First-principles data

compound, symmetry, method, result
HfZr3Ta2Nb2Ge4, No. 5, r²SCAN, conventional cell volume (24 atoms) 444.8 Å³
Ga5As4Sb, No. 119, GFN1-xTB (tight binding), unit cell volume 501.2 Å³; number of formula units Z 2
Si3C2Ge, No. 119, GGA-PBEsol, cell volume V 159.8 Å³; number of atoms in the cell 12
InB4Sb5, No. 8, GGA-PBEsol, volume of the unit cell (20 atoms) 409.0 Å³; volume per atom 20.45 Å³
Ag2SbTe2, P-1, r²SCAN+rVV10, unit cell volume 281.1 Å³; number of atoms in the cell 10
NaBiTi2O6 (sodium bismuth titanate), No. 25, SevenNet-l3i5 (machine-learned potential), cell volume V 132.8 Å³; number of formula units Z 1
Cs3As (cesium arsenide), No. 140, r²SCAN+rVV10, unit cell volume (32 atoms) 2247 Å³
CsTmCdBr6, No. 149, r²SCAN+rVV10, conventional cell volume 351.3 Å³; number of atoms in the cell 9
SrAuBi, No. 216, r²SCAN+rVV10, conventional cell volume (Z = 4) 356.2 Å³
Cd5S4Te, No. 119, r²SCAN, unit cell volume 543.3 Å³; number of formula units Z 2; volume per atom 27.16 Å³
Cu3Cd, Pmmm, GGA-PBEsol, unit cell volume 53.60 Å³; number of formula units Z 1
Ir3Co4Ru, Cm, GGA-PBEsol, conventional cell volume (Z = 2) 193.0 Å³; volume per atom 12.07 Å³